Calculated properties

| compound | symmetry | theory | remark | result |
|---|---|---|---|---|
| BaPt2ZnAl | I-4m2 | DFT (r2SCAN) | - | unit-cell volume 210.0 Å³; number of atoms in the cell 10; volume per atom 21.00 Å³ |
| Sr2Cu3O4Cl2 | I4/mmm, tetragonal | PW91 | doubtful | conventional cell volume 388.6 Å³; number of formula units Z 2 |
| MgMnC2O6 | R-3 | PBE+U | - | volume of the conventional unit cell (hexagonal axes, 30 atoms) 304.8 Å³ |
| CaTiCl6 | R-3, rhombohedral | r2SCAN+rVV10 | - | cell volume V (hexagonal axes) 587.0 Å³; number of atoms in the cell 24 |
| AgInAsI | R3m, rhombohedral | DFT (LDA) | - | cell volume V (hexagonal axes, Z = 3) 357.2 Å³; volume per atom 29.77 Å³ |
| HfNbTe4 | P2/m, monoclinic | rev-vdW-DF2 | - | conventional cell volume (Z = 1) 166.5 Å³ |
| TlIO3 | R3m, rhombohedral | hybrid DFT (HSE06) | - | cell volume V (hexagonal axes, Z = 3) 287.3 Å³ |
| KMgAlH6 | I4/mmm | DFT (r2SCAN) | - | volume of the unit cell 420.8 Å³; number of atoms in the cell 36 |